fcc Zr / r2SCAN / volume of the conventional unit cell (4 atoms) 93.20 Å³
CaIn3F8 [Pm-3m] / r²SCAN+rVV10 / cell volume 169.6 Å³ / number of formula units Z 1 / volume per atom 14.13 Å³
Bi2YO4Cl [P4/mmm] / r²SCAN+rVV10 / unit cell volume 131.4 Å³ / number of atoms in the cell 8
NbP [I4_1md] / PBEsol / cell volume 125.0 Å³ / number of atoms in the cell 8
AlScCu2O4 [P-3m1] / PBEsol / unit cell volume 90.67 Å³ / number of formula units Z 1
AcY2Rb3Se6 [C2/m] / r²SCAN+rVV10 / unit cell volume 770.2 Å³ / number of atoms in the cell 24
Hg2Zn3S2Te3 [R3m] / PBE0+SOC / volume of the conventional unit cell (hexagonal axes) 823.7 Å³ / number of atoms in the cell 30
Ag2Au7Cu [C2] / r2SCAN / unit cell volume (20 atoms) 338.8 Å³
NaCl-type GeSe / LDA / cell volume 168.3 Å³ / number of atoms in the cell 8
α-cristobalite SiO2 / PW91 / unit-cell volume 162.6 Å³ / number of formula units Z 4
Y2PTe2S [P-3m1] / SevenNet-0 (machine-learned potential) (remark: doubtful: it relaxed to a cell whose proportions differ from the given one's by over 8%) / volume of the conventional unit cell 153.7 Å³ / number of atoms in the cell 6
MgZnGa [F-43m] / GAM / volume of the unit cell (12 atoms) 251.6 Å³
Ga2Al3BSb6 [Cm] / PBEsol / conventional cell volume (Z = 2) 644.7 Å³
Fe2Pd8In [C2/m] / r2SCAN / unit cell volume (Z = 2) 329.3 Å³
LiH2N [I-4] / MACE-MPA-0+D3(BJ) (machine-learned potential) / cell volume V (Z = 8) 250.5 Å³
Na2ThAs2 [P-3m1] / r2SCAN / unit-cell volume (Z = 1) 131.9 Å³